With r2SCAN+rVV10 shifted to the HSE06 gap, we obtain for orthorhombic CsLi2Br3 [Immm, #71] an onset of direct absorption at 1 per μm of 5.74 eV, a calculated onset above band gap of 0.13 eV, an onset of direct absorption at 10 per μm of 6.50 eV, a direct absorption at 589 nm of 0.00 per μm and an efficiency of an ideal solar cell 0.5 μm thick by direct absorption of 0.0 %.

With DFT-HSE06, we obtain for monoclinic CrSnF4 [C2/c, #15] an electronic permittivity of 3.01, a refractive index of 1.74, a birefringence of 0.039, a reflectance below the gap of 0.072 and an electronic polarisability of 8.41 Å³ per formula unit.

With DFT-r2SCAN, we obtain for Ag14GaSn [Amm2] a states at the Fermi level of 0.26 per eV per atom.

Calculations on Mg(O2)F2 [C2/m] with r2SCAN+rVV10 yield a mean electron effective mass of 4.90 electron masses.